Simulation summary

At the SevenNet-l3i5 (machine-learned potential) level, C40 VSi2 shows an energy relative to the P6422 phase of -3.16 meV per atom.